When CsKPbF6 in P312, trigonal is calculated with r²SCAN+rVV10, the electron effective mass is 1.22 electron masses.

When Cs2TeSe4 in C2/m, monoclinic is calculated with r²SCAN+rVV10 shifted to the HSE06 gap, the refractive index at long wavelengths is 2.67, the electronic permittivity is 7.12, the refractive index at 589 nm is 3.40, the birefringence at long wavelengths is 0.555, the birefringence at 589 nm is 0.844 and the onset of direct absorption at 1 per μm is 1.90 eV.

When K2NaVF6 in R-3m, rhombohedral is calculated with r²SCAN+U, the electron effective mass is 35.00 electron masses.

We ran DD-RSH-CAM on a magnesium-for-gallium substitution in ordered Ga0.125Al0.875N in Cm, monoclinic (remark: further charges may be stable) and found that its emission width at 300 K (electron capture at charge 0) is 0.64 eV.

We ran DFT-PBEsol on ordered NaTa0.75Nb0.25O3 in Im-3m, cubic (remark: doubtful) and found that its hole mass (harmonic mean over directions) is 1.605 m_e.

When ordered MgIn0.5Ga0.5 in Fm-3m, cubic is calculated with DFT (r2SCAN), the volume is 20.9 Å³ per atom.

When MgMnGeO4 in Imma is calculated with r²SCAN+U, the formation energy is -2.24 eV per atom.

When Bi2GeTe4 in R-3m is calculated with r²SCAN+rVV10 shifted to the HSE06 gap, the refractive index at long wavelengths is 5.46, the electronic permittivity is 29.8, the refractive index at 589 nm is 6.51, the birefringence at long wavelengths is 0.251, the birefringence at 589 nm is 1.084 and the onset of direct absorption at 1 per μm is 1.08 eV.

When Zr6GaSb2 in P-62m is calculated with DFT (r2SCAN), the quadrupole coupling size (Sb) is 43.6 MHz and the highest NQR line (Sb) is 13.1 MHz.

We ran DFT (r2SCAN) on BaY2GeN4 in Cmcm, orthorhombic and found that its elastic constant (C11) is 255 GPa, its elastic constant (C12) is 65.7 GPa, its elastic constant (C13) is 63.6 GPa, its elastic constant (C22) is 271 GPa, its elastic constant (C23) is 72.3 GPa and its elastic constant (C33) is 280 GPa.

When LaYTeSe in R3m is calculated with r²SCAN+rVV10, the states at Fermi level with spin-orbit coupling is 0.20 per eV per atom.

When CaPdGe2 in Cmcm, orthorhombic is calculated with DFT (r2SCAN) (remark: metallic, and in good metals electrons carry most of the heat), the bulk over shear modulus is 2.85, the longitudinal sound speed is 4.42 km/s, the transverse sound speed is 2.16 km/s, the mean sound speed is 2.43 km/s, the Debye temperature is 265 K and the minimum lattice thermal conductivity is 0.66 W/(m K).

We ran DFT-PBEsol on GdTi2Mn3 in P4/mmm, tetragonal (remark: not the ground state) and found that its density of states within about 0.2 eV of the Fermi level is 0.944 states/eV per atom, its spin polarisation near the Fermi level is -53.87 %, its shear modulus (Hill average) is 47.92 GPa, its Young's modulus (Hill average) is 126.8 GPa, its elastic constant C11 is 220.6 GPa and its elastic constant C12 is 55.73 GPa.

When Ir-193 Moessbauer spectrometry of Ti4MoIr5 in P4/mmm, tetragonal is calculated with DFT (r2SCAN), the mean isomer shift against Ir metal is 1.26 mm/s.

When the oxygen self-interstitial in Si33.33O66.67 glass (site-averaged) is calculated with hybrid DFT (HSE06) (remark: this method missed its lab check; a learned potential made the glass; HSE06 spreads holes too much in silica; often inside a band), the vertical level above valence band (charge 0 to +1) is -0.30 eV, the vertical level below conduction band (charge 0 to +1) is 7.79 eV, the vertical level above valence band (charge -1 to -2) is 7.62 eV and the vertical level below conduction band (charge -1 to -2) is -0.12 eV.

When LaBe3H9 in C2221, orthorhombic is calculated with DFT (r2SCAN), the volume is 10.6 Å³ per atom.